r2SCAN+rVV10, harmonic predicts that cubic zinc monosulfide (ZnS) has a maximum phonon wavenumber at the r2SCAN level of 347 cm-1, a DFT (r2SCAN) vibrational entropy at T = 298 K of 58.0 J/(mol K), a frequency of the leading phonon instability in r²SCAN (negative, 0 if no mode is unstable) of 0 cm-1, an RMS displacement of Zn along one axis at 0 K (r2SCAN+rVV10) of 0.04702 Å, a r2SCAN Zn-projected mean phonon frequency ⟨ω⟩ of 153 cm-1 and a ⟨F⟩_Zn (r²SCAN) of 116 N/m. In experiments on it, the standard entropy is 57.7 J/(mol K) (cubic, 298 K).
r2SCAN+rVV10, harmonic predicts that tetragonal CdHg2MgSe4 (I-42m, No. 121) has a maximum phonon wavenumber at the r2SCAN level of 294 cm-1, a DFT (r2SCAN) vibrational entropy at T = 298 K of 355.2 J/(mol K), a frequency of the leading phonon instability in r²SCAN (negative, 0 if no mode is unstable) of 0 cm-1, a r2SCAN Mg-projected mean phonon frequency ⟨ω⟩ of 247 cm-1 and a mean force constant of Mg from dispersion-corrected r2SCAN of 96 N/m.